{"compound": "ZnAlSbTe", "space_group": "R3m", "system": "point defect O_Sb", "method": "HSE", "ε(-1/+1) − Ev [eV]": 0.88, "Ec − ε(-1/+1) [eV]": 1.17}
{"compound": "stannite Cu2HgGeS4", "space_group": "I-42m", "system": "[110] axis strained by -2.25%, remaining dimensions unchanged", "method": "MACE-MPA-0 (machine-learned potential)", "wavenumber of the lowest-lying optical phonon at the Brillouin zone centre (negative if imaginary) [1/cm]": 38.15}
{"compound": "ZnSi2Bi2", "space_group": "P1", "method": "r²SCAN+rVV10", "ρ [g/cm^3]": 7.27, "ΔE vs. competing phases [meV atom⁻¹]": 81, "cohesive energy per atom [eV atom⁻¹]": 3.20, "electronic DOS g(EF) [per eV per atom]": 0.23}
{"compound": "Hf4N", "space_group": "Pm-3m", "system": "-0.75% uniaxial strain along [001]", "method": "r²SCAN", "ρ [g/cm^3]": 13.32, "nearest-neighbor distance averaged over all atoms [Å]": 2.429, "shortest N–X distance (X in the first shell) [Å]": 2.232, "d_max from N to its first coordination shell [Å]": 2.255, "⟨ε⊥⟩ [%]": 0.237}
{"compound": "FeInGaF6", "space_group": "C2", "method": "r²SCAN+U", "Curie–Weiss temperature [K]": -0.27}
{"compound": "CuRhS2", "space_group": "R-3m", "method": "HSE06+SOC", "intrinsic thermopower at 900 K [μV K⁻¹]": -556}
{"compound": "RbCaH3", "space_group": "Pm-3m", "system": "electrons", "method": "HSE06+SOC", "Seebeck coefficient S at T = 300 K and doping concentration 1e+18 cm⁻³ [μV K⁻¹]": -497, "Seebeck coefficient S at T = 300 K and doping concentration 1e+19 cm⁻³ [μV K⁻¹]": -302, "Seebeck coefficient S at T = 300 K and doping concentration 1e+20 cm⁻³ [μV K⁻¹]": -126, "Seebeck coefficient S at T = 300 K and doping concentration 1e+21 cm⁻³ [μV K⁻¹]": -32}
{"compound": "potassium tetrabromoaluminate", "space_group": "Pnna", "method": "r²SCAN+rVV10", "constant-volume specific heat (Cv, 298 K) [kJ/(kg K)]": 0.365}
{"compound": "SrCaPd2P2", "space_group": "P-3m1", "method": "r²SCAN", "modulus of the calcium nuclear quadrupole coupling e²Qq/h [MHz]": 0.765, "highest zero-field quadrupole resonance frequency of the Ca nuclei [MHz]": 0.164, "principal component of the electric field gradient at the phosphorus site [×10²¹ V/m²]": -3.96, "asymmetry parameter of the electric field gradient at P": 0.00}
{"compound": "NbFeRuPt", "space_group": "Pmmm", "method": "r²SCAN+SOC", "spin magnetisation [T]": 0.54}
{"compound": "Sr2CaCl6", "space_group": "P42/mnm", "method": "r²SCAN+rVV10 shifted to the HSE06 gap", "direct absorption onset at α = 1 μm⁻¹ [eV]": 7.02, "computed absorption edge offset above Eg [eV]": 0.28, "direct absorption onset at α = 10 μm⁻¹ [eV]": 7.69, "589 nm absorption coefficient due to k-conserving transitions [per μm]": 0.00, "ideal PCE at 0.5 μm absorber thickness (direct transitions only) [%]": 0.0}
{"compound": "BeHg4STe4", "space_group": "Imm2", "method": "GGA-PBEsol", "wavenumber of the lowest-lying optical phonon at the Brillouin zone centre (negative if imaginary) [1/cm]": -152.5}
{"compound": "NaTlV2Cl8", "space_group": "R-3", "method": "HSE", "computed min. direct gap [eV]": 3.46, "computed band gap in the presence of spin-orbit coupling [eV]": 3.46}
{"compound": "germanium(IV) sulfide", "space_group": "I-42d", "system": "point defect F_S", "method": "r²SCAN with HSE06 band edges", "no-phonon line energy for electron trapping by the defect in charge state +1 [eV]": 1.89, "lattice relaxation energy for electron capture by the +1 charge state [eV]": 1.16, "mean phonon energy Eph for capture of an electron by the +1 charge state [meV]": 20, "lower limit on the Huang–Rhys factor for electron capture by a center of charge +1": 58.7, "classical electron capture barrier for charge state +1 [eV]": 0.11, "free-to-bound emission peak (radiative electron capture, initial q = +1) [eV]": 0.72}
{"compound": "Y10RuCd3", "space_group": "P63/mmc", "method": "r²SCAN", "mean Ru Bader volume [Å³]": 38.2, "mean Cd Bader volume [Å³]": 38.6}
{"compound": "Cs4LiInSn3", "space_group": "P-1", "method": "r²SCAN", "magnetic moment [μB per atom]": 0.00}